DFT results

* EuPtSbO6 in P-31c, No. 163: r2SCAN cell volume per atom 13.3 A^3/atom
* CrBrF6 in P21, No. 4: r²SCAN+rVV10 in-plane conduction-band effective mass 12 m_0, electron density-of-states effective mass 15 m_0, conduction-band effective DOS at 300 K 1.4e+21 cm^-3, energy difference from the first conduction band to the next with the same spin 0.03 eV, effective hole mass 18 m_0, effective mass of holes within the layers 12 m_0
* amorphous Hf42Si24Zr23Al11 oxide: r²SCAN+rVV10 (remark: a learned potential made the glass) Born effective charge averaged over Al atoms 2.92 e, Born effective charge averaged over Hf atoms 4.84 e, Born effective charge averaged over O atoms -2.24 e, Born effective charge averaged over Si atoms 3.58 e, Born effective charge averaged over Zr atoms 4.91 e
* Ba(IO3)2 in C2/c: r2SCAN high-frequency dielectric constant 3.25, lattice contribution to the permittivity ε_latt 6.53, refractive index n 1.80, optical anisotropy Δn 0.165, optical reflectivity at photon energies below E_g 0.082, electronic polarisability 17.2 Å³ per formula unit
* Cd3In3Bi3SeS2 in Cm, No. 8: PBEsol lowest zone-centre optic mode frequency (negative when imaginary) 26.31 cm-1
* Ba4N2HBr in R-3m, No. 166: LDA (remark: doubtful: it includes the strain energy of another functional's geometry) ΔH_f -1.12 eV per atom
* Bi2Fe4O9 in Pbam, (100) surface, ending in Bi over FeO, from the bulk band edges: r²SCAN+U surface electron affinity (EA) 2.33 eV
* Mg8Rh2Au in C2/m, No. 12: r2SCAN (ρλ)_max (worst transport axis) 16.3 ×10⁻¹⁶ Ω m²
* BaSnS2 in P21/m: r2SCAN lowest zone-centre optic mode frequency (negative when imaginary) 34.02 cm-1
* AgBiGeTe3 in P21/m, No. 11: r²SCAN+rVV10 Ag 4d contribution to N(E_F) in states per eV per Ag atom 0.009, Bi 6s contribution to N(E_F) in states per eV per Bi atom 0.002, Bi 6p contribution to N(E_F) in states per eV per Bi atom 0.045, Ge 4s contribution to N(E_F) in states per eV per Ge atom 0.035, Ge 4p contribution to N(E_F) in states per eV per Ge atom 0.022, Te 5s contribution to N(E_F) in states per eV per Te atom 0.002
* bixbyite In2O3 in Ia-3, C on O's site next to a vacancy of O: HSE06 (remark: shallow levels aren't counted) lowest stable net charge 0 e
* bismuth oxysulphide (Bi2O2S) in P-3m1, No. 164, holes: HSE06 with spin–orbit coupling thermoelectric power at 600 K and a carrier density of 1e+18 cm⁻³ 705 uV/K, thermoelectric power at 600 K and a carrier density of 1e+19 cm⁻³ 507 uV/K, thermoelectric power at 600 K and a carrier density of 1e+20 cm⁻³ 316 uV/K, thermoelectric power at 600 K and a carrier density of 1e+21 cm⁻³ 149 uV/K